{"compound": "amorphous Si70Al24B6 oxynitride with 68% N", "method": "r²SCAN+rVV10", "remark": "a learned potential made the glass; this method failed its lab check; its conductivities tend to be low", "Allen–Feldman thermal conductivity κAF at 300 K [W m⁻¹ K⁻¹]": 1.33, "thermal diffusivity at 300 K [mm²/s]": 0.632}
{"compound": "amorphous Si56Ca32Al12 oxide", "method": "r²SCAN+rVV10", "remark": "a learned potential made the glass; this method failed its lab check; its conductivities tend to be low", "Allen–Feldman thermal conductivity κAF at 300 K [W m⁻¹ K⁻¹]": 0.839, "thermal diffusivity at 300 K [mm²/s]": 0.427}